Na2MgZnBi2 (space group Ibam) / r²SCAN+rVV10 / energy above the convex hull: 9 meV atom⁻¹ / atomization energy per atom: 2.20 eV/atom / ρ_calc: 5.71 g/cm3 / spin-orbit-corrected formation energy per atom: -0.368 eV/atom
hexagonal AuCuGa2O4 (space group P-6m2), P = 16 GPa / HSE06 / lowest optical phonon frequency at Γ (imaginary shown as negative): 37.15 cm^-1
cubic Cd3BeTe4 (space group P-43m), valence-band holes / HSE06 + SOC / absolute Seebeck coefficient S(T = 300 K) at doping level N = 1e+18 cm⁻³: 505 uV/K / absolute Seebeck coefficient S(T = 300 K) at doping level N = 1e+19 cm⁻³: 309 uV/K / absolute Seebeck coefficient S(T = 300 K) at doping level N = 1e+20 cm⁻³: 131 uV/K / absolute Seebeck coefficient S(T = 300 K) at doping level N = 1e+21 cm⁻³: 35 uV/K
monoclinic Ca2MnHfO6 (space group P21/c), (001) surface, top layer Ca2O2, then 2 O and, on the other side, top layer 2 O, then MnHf / r²SCAN+U / average surface energy: 1.41 J/m² / energy of occupied surface states above the valence band maximum: 1.20 eV / unoccupied surface-state position below the conduction band edge: 0.19 eV / mean tensile surface stress averaged over in-plane directions: 1.0 N/m
Tb2O3 (space group P-3m1) / HSE06 (remark: 4f levels left out) / calculated band gap Eg: 5.7 eV [measured: Tb2O3 (Ia-3): band gap = 3.8 eV]
tetragonal CaLa2Zn (space group P4/mmm) / PBEsol+D3(BJ) (remark: doubtful: it relaxed to a cell whose proportions differ from the given one's by over 8%) / N(E) within ~0.2 eV of EF: 0.903 states/eV per atom / average Fermi velocity: 2.622 10⁵ m/s
trigonal Cd2SnO3 (space group P-3m1) / WC / calculated band gap Eg: 0.0 eV
orthorhombic C14H10N6S4Zn (space group P21212), missing sulfur atom, 4c site at fractional coordinates (0.25, 0.56, 0.21), chemical potentials from the compound's predicted decomposition products / r²SCAN+rVV10 with HSE06 band edges / defect formation enthalpy with the Fermi energy at midgap: 1.17 eV
orthorhombic BaCd2F6 (space group Immm) / PBEsol / lowest optical phonon frequency at Γ (imaginary shown as negative): 74.39 cm^-1 / direction-averaged optical dielectric constant: 2.762 / directionally averaged long-wavelength refractive index: 1.662
trigonal Mo2SeS3 (space group P3m1), missing sulfur atom, 1b position, fractional coordinates 1/3, 2/3, 0.88 / r²SCAN+rVV10 with HSE06 band edges / (0/-1) charge transition level above the VBM: 0.82 eV / (0/-1) charge transition level below the CBM: 0.35 eV
orthorhombic Hg3Ta2(SO4)F10 (space group Fdd2) / HSE06 / calculated band gap Eg: 3.6 eV
monoclinic BaMgCoN2 (space group C2/m) / r2SCAN / ρ_calc: 4.73 g/cm3 / energy relative to competing phases: 165 meV atom⁻¹ / atomization energy per atom: 4.11 eV/atom